First-principles data

Ba2SbS3 [Immm] / r2SCAN+rVV10 / shear modulus: 24.7 GPa / elastic modulus (E): 62.8 GPa / ν: 0.27 / ρ_calc: 4.67 g/cm³ / inverse volume compressibility: 43.5 GPa / universal elastic anisotropy index: 1.5
Cs4BaI6 [R-3c] / r²SCAN / shear modulus: 5 GPa / elastic modulus (E): 13 GPa
Mo4CrFe3Pt8 [P4/mmm] / r²SCAN / shear modulus: 127 GPa / elastic modulus (E): 325 GPa
SmTe3 [Cmcm] / r2SCAN+rVV10 / shear modulus: 25.1 GPa / elastic modulus (E): 63.6 GPa / ν: 0.27 / ρ_calc: 7.22 g/cm³ / inverse volume compressibility: 40.9 GPa / universal elastic anisotropy index: 1.9
RbSm2CuSe4 [Cmcm] / r²SCAN / shear modulus: 27 GPa / elastic modulus (E): 67 GPa
CaMgAg5 [I-4m2] / r²SCAN / shear modulus: 23.6 GPa / elastic modulus (E): 63.8 GPa / ν: 0.35 / ρ_calc: 7.24 g/cm³ / inverse volume compressibility: 71.6 GPa / universal elastic anisotropy index: 0.67
TaN [P-6m2] / PBEsol / shear modulus: 249 GPa / elastic modulus (E): 609 GPa; vs observed: TaN (hcp): Young's modulus = 575.6 GPa
BiNb3Te3 [P6_3/m] / r2SCAN+rVV10 / shear modulus: 35.1 GPa / elastic modulus (E): 89.8 GPa / ν: 0.28 / ρ_calc: 7.84 g/cm³ / inverse volume compressibility: 66.3 GPa / universal elastic anisotropy index: 1.1
PdCrGeO6 [P42nm] / r²SCAN / shear modulus: 108 GPa / elastic modulus (E): 283 GPa / ν: 0.31 / ρ_calc: 6.18 g/cm³ / inverse volume compressibility: 247 GPa / universal elastic anisotropy index: 2.1
YScO2(O2) [Cm] / r²SCAN / shear modulus: 74.7 GPa / elastic modulus (E): 196 GPa / ν: 0.31 / ρ_calc: 4.67 g/cm³ / inverse volume compressibility: 171 GPa / universal elastic anisotropy index: 0.85
Bi2ZnB2O7 [Pba2] / r²SCAN / shear modulus: 49.1 GPa / elastic modulus (E): 127 GPa / ν: 0.29 / ρ_calc: 7.01 g/cm³ / inverse volume compressibility: 102 GPa / universal elastic anisotropy index: 0.29; vs observed: density = 7.036 g/cm³ (orthorhombic, single crystal)
CaPd3O6 [Cmmm] / r²SCAN / shear modulus: 68.7 GPa / elastic modulus (E): 184 GPa / ν: 0.34 / ρ_calc: 6.50 g/cm³ / inverse volume compressibility: 184 GPa / universal elastic anisotropy index: 0.85
LiTcO4·3H2O [P6_3mc] / r2SCAN+rVV10 / shear modulus: 17.5 GPa / elastic modulus (E): 43.6 GPa / ν: 0.25 / ρ_calc: 2.66 g/cm³ / inverse volume compressibility: 25.9 GPa / universal elastic anisotropy index: 0.67
Rh3Pt [Pm-3m] / r²SCAN / shear modulus: 142 GPa / elastic modulus (E): 364 GPa / ν: 0.28 / ρ_calc: 14.8 g/cm³ / inverse volume compressibility: 281 GPa / universal elastic anisotropy index: 0.24
Ba4TaP4 [P42/nmc] / r2SCAN+rVV10 / shear modulus: 17.5 GPa / elastic modulus (E): 46.4 GPa / ν: 0.32 / ρ_calc: 4.92 g/cm³ / inverse volume compressibility: 43.9 GPa / universal elastic anisotropy index: 1.3
Ti2Ge [P6_3/mmc] / r²SCAN / shear modulus: 83.0 GPa / elastic modulus (E): 207 GPa / ν: 0.25 / ρ_calc: 5.96 g/cm³ / inverse volume compressibility: 137 GPa / universal elastic anisotropy index: 0.17
ZrRh4Ir [P4/mmm] / r²SCAN / shear modulus: 138 GPa / elastic modulus (E): 351 GPa
Y3Fe2Ni7 [R-3m] / r²SCAN / shear modulus: 61.7 GPa / elastic modulus (E): 160 GPa / ν: 0.30 / ρ_calc: 7.51 g/cm³ / inverse volume compressibility: 132 GPa / universal elastic anisotropy index: 0.17
SrScNi10 [Pmmm] / r²SCAN / shear modulus: 68.9 GPa / elastic modulus (E): 179 GPa / ν: 0.30 / ρ_calc: 7.47 g/cm³ / inverse volume compressibility: 144 GPa / universal elastic anisotropy index: 0.15
CaNi4Ge [Cmmm] / r²SCAN / shear modulus: 66.6 GPa / elastic modulus (E): 173 GPa / ν: 0.29 / ρ_calc: 6.97 g/cm³ / inverse volume compressibility: 138 GPa / universal elastic anisotropy index: 0.18
TiReSi [P-62m] / r²SCAN / shear modulus: 143 GPa / elastic modulus (E): 357 GPa / ν: 0.25 / ρ_calc: 10.2 g/cm³ / inverse volume compressibility: 236 GPa / universal elastic anisotropy index: 0.08
Sc2Co2Zn [Immm] / r²SCAN / shear modulus: 42.4 GPa / elastic modulus (E): 113 GPa / ν: 0.33 / ρ_calc: 5.82 g/cm³ / inverse volume compressibility: 110 GPa / universal elastic anisotropy index: 0.46
BaMnSi [P4/nmm] / r2SCAN+rVV10 / shear modulus: 24.3 GPa / elastic modulus (E): 58.2 GPa / ν: 0.20 / ρ_calc: 4.78 g/cm³ / inverse volume compressibility: 30.8 GPa / universal elastic anisotropy index: 1.4
SrPd4Ge12 [Im-3] / r²SCAN / shear modulus: 9.3 GPa / elastic modulus (E): 27.0 GPa / ν: 0.45 / ρ_calc: 7.03 g/cm³ / inverse volume compressibility: 97.5 GPa / universal elastic anisotropy index: 3.4